{"formula": "KAg₂TaS₄", "sg": "Ama2, no. 40", "xc": "r2SCAN", "unit-cell volume (Z = 4) [Å³]": 904.6, "volume per atom [Å³]": 28.27}
{"formula": "Ca₈NbMo₁₅O₃₂", "sg": "C2/m, no. 12", "xc": "r²SCAN+U", "unit-cell volume (Z = 2) [Å³]": 1530}
{"formula": "Tl2HgI2F2", "sg": "C2/m", "xc": "r²SCAN+rVV10", "unit-cell volume (14 atoms) [Å³]": 388.9, "volume per atom [Å³]": 27.78}
{"formula": "CuZn₂Ga", "sg": "P4/mmm, no. 123", "xc": "PBEsol", "unit-cell volume [Å³]": 56.03, "number of formula units Z": 1, "volume per atom [Å³]": 14.01}
{"formula": "UIrSb", "sg": "F4̄3m, no. 216", "xc": "HSE06", "unit-cell volume [Å³]": 281.2, "number of formula units Z": 4}
{"formula": "3R-ZrCl2", "sg": "R3m", "xc": "optB86b-vdW", "unit-cell volume (hexagonal axes, 9 atoms) [Å³]": 191.8}
{"formula": "Ni₇AlGe₂", "sg": "I4/mmm, no. 139", "xc": "PBEsol", "unit-cell volume (20 atoms) [Å³]": 243.5}
{"formula": "PdTlSe", "sg": "C2/m, no. 12", "xc": "PET-OMat-S (machine-learned potential)", "unit-cell volume (12 atoms) [Å³]": 315.0, "volume per atom [Å³]": 26.25}